DFT results

With r2SCAN, we obtain for hexagonal AgP2Sr2Zn (space group P-6m2, No. 187) a ΔHf of -0.79 eV/atom.
With PET-OMat-S+D3(BJ) (machine-learned potential), we obtain for In2Ga5Sb7 (space group R3m) a ΔHf of -0.05 eV/atom.
Calculations on CaCoSn2 (space group Cmcm) with r2SCAN yield a ΔHf of -0.31 eV/atom.
With MACE-MPA-0 (machine-learned potential), we obtain for rhombohedral CaLa2O6Sn (space group R3, No. 146) a ΔHf of -3.00 eV/atom.
With r2SCAN, we obtain for triclinic PdPt4Sb (space group P-1, No. 2) a ΔHf of -0.12 eV/atom.
With optB86b-vdW, we obtain for Pb2HgZn3Te6 (space group P3m1) (remark: doubtful: it includes the strain energy of another functional's geometry) a ΔHf of -0.23 eV/atom.
Calculations on Ta3Nb3W4Mo4 (space group Amm2) (Amm2 order with 67% unlike pairs) with r2SCAN yield a ΔHf of -0.06 eV/atom.
Calculations on orthorhombic Ca2CuN2Ni (space group Pmmm, No. 47) with r2SCAN yield a ΔHf of -0.71 eV/atom.
With r2SCAN, we obtain for orthorhombic AcN5Si3 (space group P212121, No. 19) a ΔHf of -1.47 eV/atom.
With LAK, we obtain for α-SnS (space group Pnma) a ΔHf of -0.50 eV/atom. Experiment gives SnS (Pnma) a formation enthalpy of -100 kJ/mol (298 K).
Calculations on tetragonal Ag4Al2Mg (space group I4/mmm, No. 139) with r2SCAN yield a ΔHf of -0.02 eV/atom.
With r2SCAN+rVV10, we obtain for triclinic C11H15LaO10 (space group P-1, No. 2) a ΔHf of -0.87 eV/atom.
With HSE06, we obtain for CuInSe2 (space group P-4m2) a ΔHf of -0.59 eV/atom. In experiments on CuInSe2 (I-42d), the formation enthalpy is -200 kJ/mol.
Calculations on CdPdTeO6 (space group P-31c) with r2SCAN+rVV10 yield a ΔHf of -1.05 eV/atom.
With r2SCAN, we obtain for tetragonal Bi8INi8S (space group P4, No. 75) a ΔHf of -0.13 eV/atom.
Calculations on rhombohedral CN4NbTi4 (space group R3m, No. 160) with PBEsol yield a ΔHf of -1.62 eV/atom.